First-principles data

## monoclinic Cl2H6MnN2 [C2/m, #12]
r2SCAN+U+rVV10 results
electron mass (at 8° from the normal to the ab plane): 0.40 m_e
electron mass (along b): 0.43 m_e
electron mass (at 8° from a): 0.44 m_e

## rhombohedral calcium bismuth titanium oxide CaBi2TiO6 [R3, #146], under 4 GPa pressure
GGA-PBEsol results
remark: doubtful
mean electron effective mass: 1.23 electron masses

## orthorhombic Ge3LaN5 [P2_12_12_1, #19]
r²SCAN results
mean Bader charge (La): 2.08 e
mean Bader charge (Ge): 2.09 e
mean Bader charge (N): -1.67 e

## HfMoCu [P4/nmm]
r²SCAN results
reflectance (450 nm): 56 %
reflectance (550 nm): 57 %
reflectance (633 nm): 52 %
reflectance (650 nm): 50 %

## orthorhombic AsPSnZn [I2_12_12_1, #24], v_Sn, optimal growth conditions for forming the defect
r2SCAN with HSE06 band edges results
formation energy with Fermi level in mid gap: 1.74 eV

## monoclinic CH7N7O4 [Pc, #7], under 1 GPa pressure
r2SCAN+D3(BJ) results
longest distance from H to its first shell of neighbours: 1.017 Å
change in volume: -4.705 %

## juangodoyite C2CuNa2O6 [P2_1/c, #14]
r²SCAN results
remark: without LO-TO splitting
highest zone-center phonon frequency: 1551 cm⁻¹

## amorphous tin aluminum gallium oxide (Al/(Sn+Al+Ga) = 0.15, Ga/(Sn+Al+Ga) = 0.12)
r2SCAN with HSE06's shift results
remark: a learned potential made the glass
refractive index at 633 nm: 2.026

## TlIn2F7 [Cmmm], (110) surface, another cut
r2SCAN+rVV10 results
remark: may be polar
surface energy: 1.1 J/m²

## triclinic C9H14ClNO4 [P-1, #2]
HSE results
calculated band gap: 5.4 eV

## orthorhombic Fe2Ni intermetallic [Pnma, #62], (001) surface, 11.3 Å slab
r²SCAN results
work function: 4.2 eV

## orthorhombic Ba2Cu6O13Sr2Y2 [Fmm2, #42], evaluated at temperature T = 300 K
r²SCAN results
lattice thermal conductivity within one 100 nm grain (a): 2.4 W/(m K)
lattice thermal conductivity within one 100 nm grain (b): 2.3 W/(m K)
lattice thermal conductivity within one 100 nm grain (c): 0.90 W/(m K)